RuAlTi2N4 [P-6m2]; HSE06; conventional cell volume (8 atoms): 75.27 Å³; volume per atom: 9.408 Å³
Ga2CuAc3O9 [P-3m1]; r2SCAN; conventional cell volume (15 atoms): 183.3 Å³
ScAgZrS4 [Imma]; PBEsol; conventional cell volume: 595.7 Å³; number of atoms in the cell: 28; volume per atom: 21.27 Å³
CdMgNa2F6 [R3]; r2SCAN; conventional cell volume (hexagonal axes): 780.2 Å³; number of atoms in the cell: 60
WTiN3 [C2/c]; r2SCAN; conventional cell volume (40 atoms): 438.4 Å³
wurtzite magnesium telluride; PET-MAD-S 1.6 (machine-learned potential); conventional cell volume: 135.3 Å³; number of atoms in the cell: 4
Cd3Te2Se [Cm]; PBE; conventional cell volume: 816.5 Å³; number of atoms in the cell: 24
Hf2CN [Fd-3m]; r2SCAN; conventional cell volume: 770.6 Å³; number of atoms in the cell: 64
TiHfN [Pm]; PBEsol; conventional cell volume (12 atoms): 162.5 Å³
Li2La8Si6O26 [P-3]; r2SCAN; conventional cell volume: 563.6 Å³; number of formula units Z: 1
In4CuNi [P4/mmm]; r2SCAN; conventional cell volume (Z = 1): 120.4 Å³
CrPoI [C2/m]; r²SCAN+rVV10; conventional cell volume (Z = 4): 370.3 Å³
V4SrO10 [P-1]; r²SCAN+U; conventional cell volume (30 atoms): 385.5 Å³
C20H16Br2 [P-1]; r²SCAN+D3(BJ); conventional cell volume (38 atoms): 389.6 Å³; volume per atom: 10.25 Å³
Al2Cu3AgNi [Cm]; PBEsol; conventional cell volume: 177.6 Å³; number of atoms in the cell: 14
ZnSnSb2 [I-42d]; SevenNet-0+D3(BJ) (machine-learned potential); conventional cell volume (16 atoms): 501.4 Å³